First-principles data

Crystal  Space group  Functional  Result
GdNbO4  C2/c  PET-OMat-S (machine-learned potential)  unit cell volume 315.3 Å³; number of atoms in the cell 24; volume per atom 13.14 Å³
Bi2Ca2Ba  P-3m1  PET-MAD-S 1.6+D3(BJ) (machine-learned potential)  unit cell volume 200.9 Å³; number of atoms in the cell 5; volume per atom 40.18 Å³
CuNbSi2  P4/nmm  r²SCAN  unit cell volume (Z = 2) 111.7 Å³
AlInN2  Pmn21  GGA-PBE  unit cell volume 104.6 Å³; number of formula units Z 2
spinel MnFe2O4  Fd-3m  r2SCAN+U+rVV10  volume of the conventional unit cell (56 atoms) 616.0 Å³
Al2CaP2  R-3m  r2SCAN+rVV10  volume of the conventional unit cell (hexagonal axes) 317.6 Å³; number of atoms in the cell 15
Ga4MoLi2  I4/mmm  r²SCAN  volume of the conventional unit cell (14 atoms) 220.4 Å³
InNaGeS4  I-4  HSE  cell volume 378.3 Å³; number of formula units Z 2
IrCuAl2  Cmme  r²SCAN  volume of the unit cell (16 atoms) 212.6 Å³
MoNpNaO6  P-31c  r²SCAN  volume of the unit cell (18 atoms) 251.8 Å³
Ge3ZrSn2O9  P-3m1  GGA-PBE  volume of the unit cell (15 atoms) 213.6 Å³
Sr2SI2  Ibam  MACE-MPA-0 (machine-learned potential)  cell volume 803.5 Å³; number of formula units Z 4
Zn7MgSe7Te  P3m1  r²SCAN  unit cell volume 381.8 Å³; number of formula units Z 1; volume per atom 23.86 Å³
SnBe2Ge2As2Te  P-4m2  r²SCAN  cell volume (8 atoms) 181.6 Å³
Na4OI2  I4/mmm  r2SCAN+rVV10  cell volume 335.2 Å³; number of atoms in the cell 14
CaBiF7  P21  r²SCAN  unit cell volume 285.1 Å³; number of atoms in the cell 18; volume per atom 15.84 Å³
La2AsSe  C2/c  GGA-PBEsol  volume of the unit cell 893.5 Å³; number of atoms in the cell 32
Al4AsPSb2  Pm  PBE+D3  unit cell volume 204.1 Å³; number of formula units Z 1
Co3NiO4  Pm-3m  r2SCAN+U  unit cell volume 76.40 Å³; number of atoms in the cell 8
GeSb2O7  P21/c  r2SCAN+rVV10  conventional cell volume (Z = 8) 859.2 Å³; volume per atom 10.74 Å³
In2Pd4Mg3  P-3m1  PET-MAD-S 1.6 (machine-learned potential)  cell volume V (Z = 1) 152.4 Å³
ScTbGeSiH2  Amm2  r²SCAN  volume of the unit cell 169.8 Å³; number of formula units Z 2; volume per atom 14.15 Å³
W  I4/mmm  PBE+rVV10L  conventional cell volume 32.80 Å³; number of atoms in the cell 2
TiMn2NiO6  R3  GGA-PBEsol  cell volume (hexagonal axes) 288.8 Å³; number of atoms in the cell 30; volume per atom 9.625 Å³
Zn3MgS4  P-4m2  GGA-PBEsol  cell volume V (8 atoms) 160.1 Å³
Cu6Ni6Ag2Co  Fmm2  r²SCAN  conventional cell volume 712.0 Å³; number of formula units Z 4; volume per atom 11.87 Å³
NiIrLaCa  Amm2  LDA  volume of the unit cell 169.6 Å³; number of atoms in the cell 8
In4NAs3  Amm2  GGA-PBEsol  conventional cell volume (Z = 2) 392.4 Å³
Rh4Pt  I4/m  r²SCAN  cell volume 140.2 Å³; number of atoms in the cell 10; volume per atom 14.02 Å³
WTa2N3  R32  PET-OMAD-S (machine-learned potential)  unit cell volume (hexagonal axes, Z = 3) 188.2 Å³
Cd2Mg2Se3Te  C2  r²SCAN  unit cell volume 465.5 Å³; number of atoms in the cell 16
YScO3  R32  MACE-MPA-0+D3(BJ) (machine-learned potential)  cell volume (hexagonal axes, Z = 6) 395.3 Å³